Calculated properties

At the r2SCAN+U+rVV10 level, Be2CuCl6 (C2/c, No. 15) shows a Cu 3d orbital occupancy per atom of 9.4, a normalized first moment of the occupied Cu 3d projected density of states about the VBM of -3.29 eV, a Cl 3p orbital occupancy per atom of 5.4 and a normalized first moment of the occupied Cl 3p projected density of states about the VBM of -2.15 eV.
At the rVV10 level, SiSeH2 (Cm, No. 8) shows a cell volume per atom of 20 Å^3/atom.